Simulation summary

Calculations on Sr2HfAsO6 (P21/c, monoclinic) with MACE-MPA-0 (machine-learned potential) yield a volume of the conventional unit cell of 267.2 Å³, a number of formula units Z of 2 and a volume per atom of 13.36 Å³.

Calculations on V (Im-3m, cubic) with r²SCAN yield a unit cell volume (2 atoms) of 26.52 Å³.

With r2SCAN+rVV10, we obtain for RhGeSe4 (C2/m, monoclinic) a cell volume of 246.6 Å³ and a number of atoms in the cell of 12.

With r²SCAN, we obtain for KNa2Bi3F12 (P3, trigonal) a unit cell volume of 246.4 Å³, a number of atoms in the cell of 18 and a volume per atom of 13.69 Å³.

Calculations on NbRu3B (Pm-3m, cubic) with HISS+SOC yield a cell volume V (5 atoms) of 64.41 Å³.

Calculations on La6As2SbP3 (C2/m, monoclinic) with GGA-PBEsol yield a unit cell volume of 680.9 Å³, a number of atoms in the cell of 24 and a volume per atom of 28.37 Å³.

Calculations on PtCo3 (Pm-3m, cubic) with r²SCAN yield a unit cell volume of 48.81 Å³ and a number of atoms in the cell of 4.

With SOGGA, we obtain for MgLi2SnS4 (P-42m, tetragonal) a unit cell volume (Z = 1) of 172.4 Å³.

Calculations on La2GaCu3O6 (C2/m) with GGA-PBEsol (remark: doubtful: it relaxed to a cell whose proportions differ from the given one's by over 8%) yield a unit cell volume of 365.6 Å³, a number of formula units Z of 2 and a volume per atom of 15.23 Å³.

With r²SCAN, we obtain for Hf5Ru4In (P4/mmm) a volume of the unit cell (Z = 1) of 179.4 Å³ and a volume per atom of 17.94 Å³.

With LDA, we obtain for In2AlAs3 (I4/mmm) a volume of the conventional unit cell of 249.4 Å³ and a number of atoms in the cell of 12.

With MACE-MPA-0 (machine-learned potential), we obtain for Ni4P3S5 (R3, rhombohedral) a conventional cell volume (hexagonal axes) of 525.5 Å³, a number of formula units Z of 3 and a volume per atom of 14.60 Å³.

Calculations on Mo5Si (Cmmm, orthorhombic) with GGA-PBEsol yield a unit cell volume of 177.3 Å³, a number of atoms in the cell of 12 and a volume per atom of 14.77 Å³.

Calculations on TaTeSe (P-3m1, trigonal) with r2SCAN+rVV10 yield a unit cell volume (Z = 2) of 150.2 Å³ and a volume per atom of 25.04 Å³.

Calculations on SrRu2Zn2C (P4/mmm, tetragonal) with r²SCAN yield a cell volume of 95.94 Å³ and a number of formula units Z of 1.

Calculations on Hf2ZrSe6 (P-3m1, trigonal) with PBE+D3(BJ) yield a unit-cell volume of 218.4 Å³, a number of formula units Z of 1 and a volume per atom of 24.27 Å³.